Calculated properties

compound & symmetry & method & remark & result \\
\hline
Ta2NbIn & P4/mmm & DFT-r2SCAN & - & absorption of a small sphere in water (400 to 700 nm) 11 μm²/μm³; absorption of a small sphere in water (700 to 1350 nm) 3.9 μm²/μm³ \\
magnesium sulphide & P3m1 & evGW0@r²SCAN & - & calculated band gap 5.5 eV \\
spinel ZnY2S4 & - & HSE06 with spin–orbit coupling & - & undoped carriers of each sign (900 K) 2.6e+15 per cm³ \\
GaAlSeS & P3m1 & r²SCAN+D3(BJ) & - & volume 23 Å³/atom \\
Bi4Ba3Cs2 (001) & Pnma & r²SCAN+rVV10 & - & surface ionization energy 2.4 eV \\
CeMg3 & Fm-3m & DFT-r2SCAN & - & reflectance (450 nm) 60 %; reflectance (550 nm) 58 %; reflectance (633 nm) 60 %; reflectance (650 nm) 60 % \\
Mg6SeS5 & C2/m & DFT-r2SCAN & - & electron density of states mass 0.75 m_e; effective density of conduction states at 300 K 1.6e+19 per cm³; distance to the next conduction band 1.36 eV; hole mass 1.0 m_e; hole density of states mass 2.6 m_e; effective density of valence states at 300 K 1.1e+20 per cm³ \\
InY5 & P4/mmm & DFT-PBEsol & - & calculated band gap 0.0 eV \\
Ga7As3Sb4 & R3 & DFT-PBEsol & doubtful: the gap is so narrow that the bands may be crossed or inverted & calculated smallest direct gap 0.103 eV \\
MgMoZr2 & P4/mmm & SCAN & - & formation energy 0.0 eV/atom \\
W2AgO2Br6 & Cm & DFT-HSE06 & - & calculated band gap 0.0 eV \\
Ru(0001) on a K2PdCl4(001) substrate & - & r²SCAN+rVV10 with HSE06 band edges & this method failed a lab check: a barrier's change between two metals on one substrate & electron barrier 1.90 eV; hole barrier 1.15 eV \\
Fe3Mn & P-6m2 & DFT-r2SCAN & - & states at the Fermi level 0.81 per eV per atom \\
HfNCl/BiTeI van der Waals heterostructure & - & r²SCAN+rVV10 & - & binding energy 11.1 meV/Å²; spacing 3.53 Å; interface dipole -0.0523 eV \\
AlTiNi2 & Fm-3m & DFT-r2SCAN & - & resistivity rise at 300 K 0.35 % per K; resistivity at 77 K 7.6 μΩ cm; resistivity of 8nm wire along best of three axes at 300 K 48 μΩ cm; current weighted mean free path at 300 K 2.5 nm; Drude lifetime at 300 K 6.2 fs; electronic thermal conductivity by Wiedemann Franz at 300 K 17 W/(m K) \\
arsenic oxychloride & P21/c & r²SCAN+rVV10 & - & electrons per atom (filled shells, As 4s) 1.5; band centre from the valence band top (filled shells, As 4s) -7.74 eV; electrons per atom (filled shells, As 4p) 1.7; band centre from the valence band top (filled shells, As 4p) -4.00 eV; electrons per atom (filled shells, O 2p) 4.9; band centre from the valence band top (filled shells, O 2p) -3.79 eV \\